First-principles data

Formula & Space group & Functional & Result \\
\hline
BaSrYNbO6 & F-43m, No. 216 & r²SCAN & volume of the unit cell (Z = 4) 593.6 Å³; volume per atom 14.84 Å³ \\
HgSn3TeSe3 & Amm2 & r²SCAN & volume of the unit cell (Z = 2) 444.4 Å³; volume per atom 27.77 Å³ \\
In2GaSb3 & C2/m, No. 12 & GGA-PBEsol & volume of the unit cell (Z = 4) 618.2 Å³; volume per atom 25.76 Å³ \\
CdSbO2F & Pnma, No. 62 & r²SCAN & volume of the unit cell (20 atoms) 298.2 Å³ \\